Calculated properties

Calculations on Sr3ZnSn3 (space group #44) with r2SCAN yield a cell volume V (Z = 2) of 454.2 Å³ and a volume per atom of 32.44 Å³.